Computed values

Crystal	Symmetry	Theory	Remark	Result
cubic ScIr2Hf	Fm-3m	r²SCAN	-	unit cell volume (16 atoms) 273.0 Å³
rhombohedral Y2Ga2Se	R-3m	r²SCAN	-	unit cell volume (hexagonal axes) 334.7 Å³; number of formula units Z 3
monoclinic Cs6Tl2YTe4F23	P2/m	r2SCAN+rVV10	-	unit cell volume 802.8 Å³; number of formula units Z 1
PtPdSi2	Pmc21	PET-OMAD-S (machine-learned potential)	-	unit cell volume 117.7 Å³; number of formula units Z 2
tetragonal AgAu2Sb2	I4/mmm	PET-MAD-S 1.6 (machine-learned potential)	-	unit cell volume (10 atoms) 230.0 Å³
tetragonal YCu2Ge2	I4/mmm	GGA-PBEsol	-	unit cell volume (Z = 2) 164.1 Å³; volume per atom 16.41 Å³
RbScSnO4	C2/m	HSE	-	unit cell volume 470.1 Å³; number of formula units Z 4; volume per atom 16.79 Å³
tetragonal silica (SiO2)	I-4	rigid-ion Morse (force field)	doubtful	unit cell volume 423.5 Å³; number of formula units Z 8
tetragonal Mo2Ge	P4/nmm	PET-MAD-S 1.6 (machine-learned potential)	-	unit cell volume (Z = 2) 92.75 Å³
CuAu-I-type MnPd	-	PET-OMat-S (machine-learned potential)	not the ground state	unit cell volume (2 atoms) 30.36 Å³; volume per atom 15.18 Å³
monoclinic Y2TaO5	C2/m	r²SCAN	-	unit cell volume 869.8 Å³; number of atoms in the cell 64
orthorhombic W16Mo15Ga	Immm	r²SCAN	-	unit cell volume 1007 Å³; number of atoms in the cell 64
hexagonal YHfB4	P6/mmm	r2SCAN+rVV10	-	unit cell volume (6 atoms) 65.16 Å³
EuMgPd	Pnma	GGA-PBE	-	unit cell volume 284.5 Å³; number of formula units Z 4
cubic lithium metal (Li)	Fm-3m	GGA-PBE	-	unit cell volume (4 atoms) 80.99 Å³
rhombohedral NiSnSb	R-3m	PET-OMat-S (machine-learned potential)	-	unit cell volume (hexagonal axes, Z = 6) 382.9 Å³